Simulation summary

Task: estimate the r2SCAN result for CaBe2B2O6 in P1.
Answer: unit-cell volume 93.17 Å³, number of atoms in the cell 11 and volume per atom 8.470 Å³

Q: What does r2SCAN give for Pd4Be3 in P4/mmm?
A: The unit-cell volume is 84.84 Å³ and the number of atoms in the cell is 7.

Task: estimate the r²SCAN+rVV10 result for BaCdPF in P4/nmm.
Answer: unit-cell volume (Z = 2) 176.6 Å³

Q: What does r²SCAN+D4 give for Bi2Sb3GaTe9 in Cm?
A: The unit-cell volume (Z = 2) is 996.0 Å³.

Q: What does rev-vdW-DF2 give for Ni2Se3 in R-3m?
A: The unit-cell volume (hexagonal axes, Z = 6) is 519.7 Å³.

Q: What does r2SCAN give for NiPtAgCuRu4 in Pmm2?
A: The unit-cell volume is 109.2 Å³, the number of atoms in the cell is 8 and the volume per atom is 13.64 Å³.

Q: What does r2SCAN give for FrHO in Cmc2_1?
A: The unit-cell volume (12 atoms) is 239.3 Å³.

Q: What does rev-vdW-DF2 give for CdI2-type HfSe2?
A: The unit-cell volume (Z = 1) is 74.65 Å³ and the volume per atom is 24.88 Å³.

Q: What does PBE give for Ga3Al2As4Bi in R3m?
A: The unit-cell volume (hexagonal axes, 30 atoms) is 762.5 Å³.

Q: What does HSE06 give for Zr3Ru6Sn2Ge in Immm?
A: The unit-cell volume is 383.3 Å³, the number of formula units Z is 2 and the volume per atom is 15.97 Å³.

Task: estimate the r²SCAN+rVV10 result for Cu2Ge2Se3 in I2_13.
Answer: unit-cell volume 651.6 Å³, number of atoms in the cell 28 and volume per atom 23.27 Å³

Q: What does r2SCAN give for RbCeNbO5 in C2/c?
A: The unit-cell volume (Z = 4) is 589.8 Å³.

Q: What does PBEsol give for body-centered cubic Sr?
A: The unit-cell volume (2 atoms) is 102.3 Å³.

Task: estimate the PBEsol result for C15 YIr2.
Answer: unit-cell volume 420.8 Å³ and number of atoms in the cell 24

Q: What does r²SCAN+rVV10 give for CaC2-type KO2?
A: The unit-cell volume is 97.62 Å³ and the number of atoms in the cell is 6.

Task: estimate the PBEsol result for Ni2InSb in Pmn2_1.
Answer: unit-cell volume 128.4 Å³, number of formula units Z 2 and volume per atom 16.04 Å³

Q: What does r2SCAN give for PdNiGeSi in Pm?
A: The unit-cell volume is 112.4 Å³ and the number of formula units Z is 2.

Q: What does PET-MAD-S 1.6 (machine-learned potential) give for Ca2LaGa6 in P6/mmm?
A: The unit-cell volume is 207.7 Å³ and the number of atoms in the cell is 9.

Q: What does PET-MAD-S 1.6 (machine-learned potential) give for CaSrF2 in C2/m?
A: The unit-cell volume is 174.5 Å³ and the number of formula units Z is 2.

Q: What does PBEsol give for Mg6Pd3Sn in P4/mmm?
A: The unit-cell volume is 185.1 Å³ and the number of atoms in the cell is 10.

Task: estimate the PBEsol result for Hf3VC4 in I4/mmm.
Answer: unit-cell volume 182.5 Å³ and number of formula units Z 2

Q: What does r²SCAN+rVV10 give for La4NiIn3 in Pmm2?
A: The unit-cell volume is 238.7 Å³ and the number of formula units Z is 1.

Q: What does r2SCAN give for BaCr2SnS5 in P-1?
A: The unit-cell volume is 880.6 Å³, the number of formula units Z is 4 and the volume per atom is 24.46 Å³.

Q: What does r2SCAN give for Zr3N in Cmmm?
A: The unit-cell volume is 145.4 Å³ and the number of atoms in the cell is 8.

Task: estimate the rVV10 result for alpha-GeS.
Answer: unit-cell volume 177.8 Å³ and number of formula units Z 4

Q: What does LDA give for He in Pm-3n?
A: The unit-cell volume (8 atoms) is 85.50 Å³.

Q: What does r²SCAN+rVV10 give for NbO2 in P2_1/c?
A: The unit-cell volume (12 atoms) is 129.1 Å³.

Task: estimate the SevenNet-0 (machine-learned potential) result for Na2O in Pn-3m.
Answer: unit-cell volume 124.4 Å³ and number of atoms in the cell 6

Task: estimate the EAM (force field) result for WCu5 in P6_322.
Answer: unit-cell volume (12 atoms) 150.0 Å³

Task: estimate the MACE-MPA-0 (machine-learned potential) result for CoIn2S4 in I-4.
Answer: unit-cell volume (Z = 2) 344.1 Å³

Task: estimate the PBEsol result for Cd2AlIn3O8 in R-3m.
Answer: unit-cell volume (hexagonal axes) 544.4 Å³ and number of atoms in the cell 42

Task: estimate the PBE result for SrYCo14Ni3 in R3m.
Answer: unit-cell volume (hexagonal axes) 734.7 Å³, number of formula units Z 3 and volume per atom 12.89 Å³